{"compound": "SrLaTiMoO6", "space_group": "Pc", "method": "DFT-HSE06", "volume of the unit cell [Å³]": 249.0, "number of formula units Z": 2}
{"compound": "CaSO₄", "space_group": "Pnma", "method": "DFT-r2SCAN", "volume of the unit cell [Å³]": 334.3, "number of formula units Z": 4}
{"compound": "Cs2KRbSe2", "space_group": "P-4m2", "method": "PET-MAD-S 1.6+D3(BJ) (machine-learned potential)", "volume of the unit cell [Å³]": 268.3, "number of formula units Z": 1, "volume per atom [Å³]": 44.71}
{"compound": "Ti₃GaB", "space_group": "Pm3̄m", "method": "mBEEF", "volume of the unit cell (5 atoms) [Å³]": 75.31, "volume per atom [Å³]": 15.06}
{"compound": "Ge₂TaSe₄", "space_group": "P3m1", "method": "r2SCAN+rVV10", "volume of the unit cell [Å³]": 628.9, "number of atoms in the cell": 28, "volume per atom [Å³]": 22.46}
{"compound": "TaNbF₈", "space_group": "Cmmm", "method": "r2SCAN+D3(BJ)", "volume of the unit cell [Å³]": 263.1, "number of formula units Z": 2}
{"compound": "NbWNi₆", "space_group": "P4/mmm", "method": "DFT-r2SCAN", "volume of the unit cell (8 atoms) [Å³]": 94.56}
{"compound": "Sc₂Te₃", "space_group": "I4₁md", "method": "DFT-HSE06", "volume of the unit cell [Å³]": 865.2, "number of formula units Z": 4}
{"compound": "NZP-type SrTi₄(PO₄)₆", "method": "DFT-r2SCAN", "volume of the unit cell (hexagonal axes, 105 atoms) [Å³]": 1361}
{"compound": "K2TeI6", "space_group": "Fm-3m", "method": "MACE-MPA-0 (machine-learned potential)", "volume of the unit cell [Å³]": 1673, "number of formula units Z": 4, "volume per atom [Å³]": 46.47}
{"compound": "Pd₂Cd₅Au", "space_group": "Cmmm", "method": "PET-MAD-S 1.6 (machine-learned potential)", "volume of the unit cell (Z = 2) [Å³]": 290.9, "volume per atom [Å³]": 18.18}
{"compound": "TiSnO4", "space_group": "Cmmm", "method": "DFT-HSE06", "volume of the unit cell [Å³]": 133.9, "number of formula units Z": 2, "volume per atom [Å³]": 11.16}
{"compound": "LaPtSi", "space_group": "I41md", "method": "PET-OMat-S (machine-learned potential)", "volume of the unit cell [Å³]": 268.6, "number of formula units Z": 4, "volume per atom [Å³]": 22.38}
{"compound": "antifluorite Mg2Ge", "space_group": "Fm-3m", "method": "AM05", "volume of the unit cell (12 atoms) [Å³]": 262.3}
{"compound": "TiSnS4", "space_group": "P2/m", "method": "PBE+D3(BJ)", "volume of the unit cell (6 atoms) [Å³]": 122.6, "volume per atom [Å³]": 20.44}
{"compound": "PbF₂", "space_group": "P4₁2₁2", "method": "DFT-PBEsol", "volume of the unit cell (12 atoms) [Å³]": 212.5}